Simulation summary

an index that was given by hand run on trigonal Mg2CaSb2 in P-3m1, gap: HSE06, wavelength: 365, period: 100, width: 30, height: 150 (remark: with an index that was given by hand) finished: wire-grid transmittance at 365 nm = 58 %, film's refractive index n at 365 nm = 4.02, film's extinction coefficient k at 365 nm = 2.49